We ran DFT (r2SCAN) on orthorhombic Al$_3$Cu$_2$Ti (Cmmm) and found that its energy above hull is 71 meV/atom, its cohesive energy is 4.17 eV/atom, its states at Fermi level is 0.48 per eV per atom, its unenhanced Sommerfeld coefficient is 6.78 mJ/(mol K²) and its density is 5.04 g/cm³. We ran PBEsol+DMFT on monoclinic Al$_2$Fe$_6$PN (C2/m) and found that its electronic heat capacity coefficient γ is 188.6 mJ/(mol K²). When rhombohedral Ga$_4$PtPd$_2$Ba (R$\bar{3}$m) is calculated with DFT (r2SCAN), the energy above hull is 108 meV/atom, the cohesive energy is 4.03 eV/atom, the states at Fermi level is 0.32 per eV per atom, the unenhanced Sommerfeld coefficient is 6.00 mJ/(mol K²), the density is 8.69 g/cm³ and the formation energy with spin-orbit coupling is -0.612 eV/atom. When NiAs-type titanium(II) sulfide (TiS) (double counting: fixed, bands: pbesol, kelvin: 600) is calculated with PBEsol+DMFT at 600 K with a fixed double counting, the magnetic ions' share of the states at the poorer edge of the gap by DMFT, taken as 0 if there is no gap or a wide band sets it is 0.00 % and the electronic heat capacity coefficient by DMFT is 4.84 mJ/(mol K²).